monoclinic ZrO2 [P21/c], Al on Zr's site next to N on O's site
functional: HSE06 hybrid DFT
binding energy of the complex (Al_Zr′ + N_O^{••••} ⇌ (Al_Zr-N_O)^{•••}, isolated defects minus complex): 2.92 eV
binding energy of the complex (Al_Zr′ + N_O′ ⇌ (Al_Zr-N_O)′′, isolated defects minus complex): -0.31 eV

monoclinic HfO2, Ba_Hf-Ti_Hf complex
functional: PBE0
binding energy of the complex (Ba_Hf′′ + Ti_Hf^{×} ⇌ (Ba_Hf-Ti_Hf)′′, isolated defects minus complex): 0.80 eV
binding energy of the complex (Ba_Hf′′ + Ti_Hf′ ⇌ (Ba_Hf-Ti_Hf)′′′, isolated defects minus complex): 0.04 eV

bixbyite In2O3 [Ia-3], Ga_In-F_i complex
functional: HSE06 hybrid DFT
remark: Ga_In–F_i(+2) can rearrange into a lower defect; Ga_In–F_i can rearrange into a lower defect; F_i(+1) can rearrange into a lower defect; F_i can rearrange into a lower defect
binding energy of the complex (Fermi level at the host's own trapped hole's level, isolated defects minus complex): 0.38 eV

AlN, Mg_Al-Zr_Al complex
functional: HSE06 hybrid DFT
binding energy of the complex (Mg_Al^{×} + Zr_Al^{•} ⇌ (Mg_Al-Zr_Al)^{•}, isolated defects minus complex): 0.18 eV
binding energy of the complex (Mg_Al′ + Zr_Al^{•} ⇌ (Mg_Al-Zr_Al)^{×}, isolated defects minus complex): 0.62 eV
binding energy of the complex (Mg_Al′ + Zr_Al^{×} ⇌ (Mg_Al-Zr_Al)′, isolated defects minus complex): 0.16 eV